{"formula": "KMnVCl6", "sg": "P312, #149", "xc": "r2SCAN+U+rVV10", "nearest neighbours (V–Cl) [Å]": 2.40, "nearest neighbours (Mn–Cl) [Å]": 2.53, "nearest neighbours (K–Cl) [Å]": 3.07}
{"formula": "La3Zn2Al7", "sg": "R-3m, #166", "xc": "r²SCAN", "reflectance (450 nm) [%]": 64, "reflectance (550 nm) [%]": 65, "reflectance (633 nm) [%]": 65, "reflectance (650 nm) [%]": 65}
{"formula": "tetragonal VNi3(001)/c-BN(110) interface", "xc": "r2SCAN+rVV10", "remark": "this method failed a lab check: work of separation", "work of separation [J/m²]": 3.15}
{"formula": "Nd(BF4)3", "sg": "P63/m", "xc": "r²SCAN", "remark": "4f levels left out", "energy above hull [meV/atom]": 0.0, "density [g/cm³]": 3.30}
{"formula": "CaFeOS", "sg": "P63mc", "xc": "r²SCAN", "distance to the next valence band of its spin [eV]": 0.00}
{"formula": "Y4ZnTe3", "sg": "Cmmm, #65", "xc": "r2SCAN+rVV10", "energy of formation [eV per atom]": -1.28}
{"formula": "amorphous SbSe3", "xc": "r2SCAN+rVV10", "density [g/cm³]": 4.93}
{"formula": "Zr8Pd3Ag", "sg": "P4/mmm, #123", "xc": "r²SCAN", "volume [Å³ per atom]": 20.4}
{"formula": "Cu2GaAlS4", "sg": "I-4", "xc": "r²SCAN", "shear modulus [GPa]": 38.8, "Young's modulus [GPa]": 101, "Poisson ratio": 0.31, "density [g/cm³]": 3.96, "hydrostatic bulk modulus [GPa]": 87.1, "universal anisotropy index": 0.81}
{"formula": "Sr3Al4O9", "sg": "P-1, #2", "case": "V_Al^{0}, 2i site at (0.43, 0.81, 0.92), Al-rich conditions", "xc": "r²SCAN", "defect formation energy [eV]": 11.40}
{"formula": "MgNpBr6", "sg": "C2/m, #12", "xc": "r2SCAN+rVV10", "electron mass within layers [m_e]": 5.5, "electron density of states mass [m_e]": 10, "effective density of conduction states at 300 K [per cm³]": 8.2e+20, "distance to the next conduction band of its spin [eV]": 0.01, "hole mass [m_e]": 12, "hole mass within layers [m_e]": 12}
{"formula": "BaMgCr2O8", "sg": "P-3m1, #164", "xc": "r²SCAN", "bulk modulus [GPa]": 64}